Simulation summary

crystal, symmetry, case, method, remark, result
O2Si, -, "diffusion of O-site C via O vacancies, α-quartz, net charge 0, unpaired electrons: 2", RPA+ on HSE06's orbitals, The r2SCAN search in the smaller supercell gave a path whose top lies 0.2 eV above this path's highest saddle in that same cell; this method missed its lab check, migration barrier (in all three dimensions) 4.66 eV
triclinic Al5AsGaSb5, P1, -, HSE06, -, calculated smallest direct gap 1.630 eV; hole mass (harmonic mean over directions) 0.190 m_e
rhombohedral Au2SbSi, R-3m, -, PET-OMAD-S (machine-learned potential), -, volume 19.6 Å³ per atom
tetragonal N4Sr2TiV, P4mm, -, r²SCAN, -, volume 14.2 Å³ per atom
orthorhombic CsHgScTe3, Cmcm, -, r²SCAN, -, bulk modulus 21 GPa
tetragonal Pd9Sb2Ta, P4/mmm, "neutral Ta antisite on the Pd site (site 4 of 4), supercell of 24 atoms", PBEsol, -, density of states within about 0.4 eV of the Fermi level 0.540 states/eV per atom
monoclinic Hf4SnTe5, C2/m, -, r2SCAN+rVV10, -, states at the Fermi level per eV per atom of its element (Hf 5d) 0.71; states at the Fermi level per eV per atom of its element (Sn 5s) 0.006; states at the Fermi level per eV per atom of its element (Sn 5p) 0.090; states at the Fermi level per eV per atom of its element (Te 5s) 0.005; states at the Fermi level per eV per atom of its element (Te 5p) 0.13
BiTe2, C2/m, -, HSE06 + SOC, -, electron mass in the lightest direction 0.053 m_e; electron mass in the heaviest direction 0.69 m_e; electron density of states mass 0.17 m_e; effective density of conduction states at 300 K 1.7e+18 per cm³; hole mass 0.18 m_e; hole mass in the lightest direction 0.13 m_e
ZnB2S4O16, P21/c, -, HSE06, -, electronic permittivity 2.43; refractive index 1.56; birefringence 0.035; reflectance below the gap 0.048; electronic polarisability 20.9 Å³ per formula unit
Fm-3m CaO(100) on Cmcm SnSe(010), -, -, r2SCAN+rVV10 with HSE06 band edges, -, valence offset (film less substrate) -1.96 eV; conduction offset (film less substrate) 2.86 eV
monoclinic Cl4InNaSn, P2_1/m, -, r2SCAN+rVV10, -, mean Bader charge (Na) 0.88 e; mean Bader charge (In) 0.78 e; mean Bader charge (Sn) 1.25 e; mean Bader charge (Cl) -0.73 e
Y6Co4NiPd, I4/mmm, +2.4% uniaxial strain along [100], r²SCAN, -, calculated band gap 0.00 eV